Simulation summary

Q: What does DFT (r2SCAN) give for Al5 Pd6 (space group Immm)?
A: The hyperbolic window width is 0.00 eV and the average interband contribution to Im(ε) in the 800–2500 nm range is 37.